According to GGA-PBEsol, 6R-CaSi2 has a cell volume V (hexagonal axes) of 383.0 Å³, a number of formula units Z of 6 and a volume per atom of 21.28 Å³.